DFT results

formula	space group	functional	photon energy at which the direct absorption coefficient reaches 1 μm⁻¹ [eV]	computed absorption onset relative to the band gap [eV]	photon energy at which the direct absorption coefficient reaches 10 μm⁻¹ [eV]	direct absorption coefficient at 589 nm [per μm]	ideal PCE at 0.5 μm absorber thickness (direct transitions only) [%]
F6FeHf	P-1	r²SCAN+U shifted to the HSE06 gap	5.22	1.00	5.37	0.00	0.0
Li5O4Rh	P2/m	r²SCAN shifted to the HSE06 gap	3.65	0.31	3.84	0.00	1.0
Cl5PaRb	C2/c	r²SCAN+rVV10 shifted to the HSE06 gap	4.53	1.24	6.62	0.00	0.3
KOsCl2F6	Pmmn	r²SCAN+rVV10 shifted to the HSE06 gap	3.81	0.11	6.35	0.00	0.2
ClFYb	P4/nmm	r²SCAN shifted to the HSE06 gap + spin-orbit coupling	2.81	0.03	4.05	0.00	6.8
LaN4Sr2Ta	Pmn21	r²SCAN shifted to the HSE06 gap	3.16	0.38	3.55	0.00	3.0
HgC2NH2I2	P-1	r²SCAN+rVV10 shifted to the HSE06 gap	3.50	0.16	3.81	0.00	1.2
C18H48Ge4Si	R3	r²SCAN+rVV10 shifted to the HSE06 gap	5.77	0.10	6.09	0.00	0.0